Computed values

[HSE06] rutile GeO₂ in P4₂/mnm, #136, Si-Sb pair (Si_Ge–Sb_Ge): binding energy of the complex (Sb_Ge• + Si_Ge× -> (Sb_Ge–Si_Ge)•, isolated defects minus complex) = 0.08 eV
[r2SCAN+rVV10] CH3Cl3Te in P21/c: average QTAIM atomic volume of C = 11.9 Å³, average QTAIM atomic volume of H = 6.3 Å³, average QTAIM atomic volume of Te = 21.5 Å³, average QTAIM atomic volume of Cl = 31.6 Å³
[r2SCAN] Hf₃Rh₂Sn₃ in P6̄2m, #189: spectral width of the indefinite-permittivity range = 0.00 eV, ⟨ε2^inter⟩ (800–2500 nm) = 45
[r2SCAN] ordered Mg₀.₅Zn₂.₅Au₂ in C2/m, #12: shortest Au–Zn distance = 2.56 Å, shortest Mg–Zn distance = 2.79 Å